Formula, Space group, Theory, Result
CaLu2O4, "Fd-3m, No. 227", PET-OMat-S+D3(BJ) (machine-learned potential), lowest optical phonon at the zone centre (negative if imaginary) 73.37 cm⁻¹; mean lattice thermal conductivity at 300 K 13.73 W/(m K); mean lattice thermal conductivity at 300 K with a single isotope of each element 13.75 W/(m K)
CaLiPdZn, "R3m, No. 160", PET-MAD-S 1.6 (machine-learned potential), lowest optical phonon at the zone centre (negative if imaginary) 87.18 cm⁻¹